Within r2SCAN+rVV10, BaSrPdSi (barium strontium palladium silicide) (R3m) (remark: metallic, and in good metals electrons carry most of the heat) is found to have an electronic thermal conductivity by Wiedemann Franz at 300 K (r2SCAN) of 13 W/(m K), a bulk over shear modulus of 2.73, a longitudinal sound speed of 2.69 km/s, a transverse sound speed of 1.34 km/s, a mean sound speed of 1.50 km/s, a Debye temperature of 137 K and a minimum lattice thermal conductivity of 0.28 W/(m K).
Within r2SCAN meta-GGA, Sc3SiSe2 (C2/c) (remark: metallic, and in good metals electrons carry most of the heat) is found to have an electronic thermal conductivity by Wiedemann Franz at 300 K of 36 W/(m K), a bulk over shear modulus of 1.47, a longitudinal sound speed of 6.08 km/s, a transverse sound speed of 3.63 km/s, a mean sound speed of 4.02 km/s, a Debye temperature of 437 K and a minimum lattice thermal conductivity of 0.99 W/(m K).